Calculated properties

Within MACE-MPA-0 (machine-learned potential), VCuLa2O6 (P4/mmm, no. 123) is found to have a cell volume (10 atoms) of 120.8 Å³.

Within LC-ωPBE+SOC, CdCs2S2 (Ibam, no. 72) is found to have a unit cell volume (Z = 4) of 689.4 Å³ and a volume per atom of 34.47 Å³.

Within r2SCAN+rVV10, La3H2FCl6 (Cm, no. 8) is found to have a cell volume V (24 atoms) of 554.3 Å³.

Within GGA-PBE, AlCuIr (C2/m, no. 12) is found to have a volume of the conventional unit cell of 162.8 Å³ and a number of atoms in the cell of 12.

W2Ge (P-3m1, no. 164) was studied in GGA-PBEsol, where its unit cell volume equals 47.25 Å³ and its number of formula units Z equals 1.

Mo4SSe7 (Pm) was studied in CHGNet 0.3.0+D3(BJ) (machine-learned potential), where its cell volume V equals 233.4 Å³ and its number of atoms in the cell equals 12.

Within MACE-MPA-0 (machine-learned potential), CuAlCo5 (I4mm, no. 107) is found to have a cell volume (Z = 2) of 159.8 Å³.

Within GGA-PBEsol, OsKF6 (R-3, no. 148) is found to have a cell volume V (hexagonal axes, Z = 3) of 360.4 Å³.